First-principles data

r2SCAN meta-GGA predicts that ScRhCu2 (space group I4/mmm) has a field gradient Vzz (Sc) of 0.39 ×10²¹ V/m², a field gradient's asymmetry (Sc) of 0.00, a quadrupole coupling size (Sc) of 2.07 MHz, a highest NQR line (Sc) of 0.443 MHz, a field gradient Vzz (Rh) of -19.6 ×10²¹ V/m² and a field gradient's asymmetry (Rh) of 0.00.

r2SCAN meta-GGA gives Ca2CoPdN (space group P4/mmm) an absorption of a small sphere in water (400 to 700 nm) of 20 μm²/μm³ and an absorption of a small sphere in water (700 to 1350 nm) of 7.2 μm²/μm³.

TASK predicts that Ga6AlP4As3 (space group Imm2) has a calculated widest gap near the Fermi level of 2.160 eV and a calculated gap between filled and empty levels of 2.160 eV.

r2SCAN meta-GGA gives the AlZn–ZrO2 interface (remark: a learned potential made the glass; this method failed a lab check: effective work function on HfO₂) an effective work function of 3.761 eV.

r2SCAN meta-GGA gives Nb5ZnB2 (space group I4/mcm) an electrons per atom (filled shells, Nb 4d) of 4.2, a band centre from the Fermi level (filled shells, Nb 4d) of -1.96 eV, an electrons per atom (filled shells, Zn 3d) of 9.9, a band centre from the Fermi level (filled shells, Zn 3d) of -7.09 eV, an electrons per atom (filled shells, B 2p) of 2.5 and a band centre from the Fermi level (filled shells, B 2p) of -3.11 eV.

DFT (PBEsol) predicts that Rb2K2Ag2AsP (space group Pm) (remark: doubtful: two programs disagree under PBEsol) has a hole mass (harmonic mean over directions) of 2.630 m_e.

DFT (PBEsol) predicts that FeGe(OH)6 (space group P1) (remark: in the model cell's axes, which needn't be the real crystal's) has an elastic constant C11 of 177 GPa, an elastic constant C12 of 45.8 GPa, an elastic constant C13 of 49.0 GPa, an elastic constant C33 of 192 GPa, an elastic constant C44 of 42.3 GPa and an elastic constant C66 of 47.8 GPa.

r2SCAN meta-GGA predicts that Ag6Zn5Al (space group Cmmm) has an elastic constant (C11) of 176 GPa, an elastic constant (C12) of 47.0 GPa, an elastic constant (C13) of 106 GPa, an elastic constant (C22) of 176 GPa, an elastic constant (C23) of 106 GPa and an elastic constant (C33) of 112 GPa.

DFT (PBEsol) predicts that Ga4AlN2As3 (space group R3m) has a density of states within about 0.2 eV of the Fermi level of 0.076 states/eV per atom.

r2SCAN meta-GGA predicts that Ta2CoNi6 (space group C2/m) has a formation energy of -0.17 eV/atom.

r²SCAN+U predicts that CrMoSiO6 (space group P42nm) has a Neel temperature of 123 K, a mean field temperature of 339 K, a Curie Weiss temperature of -78 K, a magnon bandwidth of 161 meV, a fastest magnon speed of 18 km/s and a slowest magnon speed of 9.4 km/s.

r²SCAN+rVV10 gives Bi2S3(100) grown on PtP2(110) a work of separation of 0.82 J/m², a shortest distance across of 2.13 Å and an interface dipole of 0.00 eV.

r2SCAN meta-GGA predicts that LiCeGe2 (space group Pnma) has a field gradient Vzz (Li) of -0.03 ×10²¹ V/m².

HSE06 hybrid DFT predicts that V on Sc's site in zircon-type ScVO4 (space group I41/amd) (remark: further charges may be stable) has a transition level above valence band (+2/+1) of 1.04 eV, a transition level below conduction band (+2/+1) of 3.20 eV, a transition level above valence band (+1/0) of 1.89 eV and a transition level below conduction band (+1/0) of 2.35 eV.

r2SCAN meta-GGA gives ordered CaNi2Sb0.5As1.5 (space group P-4m2) a volume of 17.1 Å³/atom.

r²SCAN+rVV10 gives Ge2Sb2Te5(0001) grown on WSe2(0001) a work of separation of 0.27 J/m², a shortest distance across of 3.61 Å and an interface dipole of 0.02 eV.

r2SCAN meta-GGA gives BaCu4Ga2 (space group I4/mcm) a states at the Fermi level per eV per atom of its element (Ba 5d) of 0.67, a states at the Fermi level per eV per atom of its element (Cu 3d) of 0.15, a states at the Fermi level per eV per atom of its element (Ga 4s) of 0.054 and a states at the Fermi level per eV per atom of its element (Ga 4p) of 0.78.

PBEsol+DMFT at 600 K with a fixed double counting, paramagnetic gives Co8N (space group Fm-3m) (double counting: fixed, bands: pbesol, kelvin: 600) a paramagnet's gap by DMFT of 0.0 eV, a mass enhancement by DMFT of 2.20, an electronic heat capacity coefficient γ by DMFT, per formula unit of 138.6 mJ/(mol K²), a paramagnet's largest lasting local moment along one axis by DMFT of 1.20 μB and a largest instantaneous local moment along one axis by DMFT of 1.75 μB.

r2SCAN meta-GGA gives Ba3ZnO (space group Pm-3m) a calculated band gap of 0.00 eV.

r2SCAN meta-GGA gives Pd2ScTe3 (space group P-3m1) a formation energy of -0.60 eV/atom.

DFT (PBEsol) predicts that TiAu5 (space group Cmmm) (at 5 GPa) has a lowest optical phonon at the zone centre (negative if imaginary) of 65.02 cm⁻¹.

r2SCAN meta-GGA gives Pt2NiAl (space group Cmmm) a width of hyperbolic range of 0.00 eV and a mean interband ε2 from 800 to 2500 nm of 32.

r2SCAN meta-GGA gives ScCuP2 (space group P4/nmm) a states at the Fermi level of 0.19 per eV per atom.

r²SCAN with HSE06 band edges predicts that a Ni-on-Cu substitution in ordered CuGaSe1.5S0.5 (space group C2) has a zero phonon line (electron capture at charge +1) of 0.85 eV, a relaxation energy (electron capture at charge +1) of 0.11 eV, an emission peak if radiative (electron capture at charge +1) of 0.74 eV and an emission width at 300 K (electron capture at charge +1) of 0.18 eV.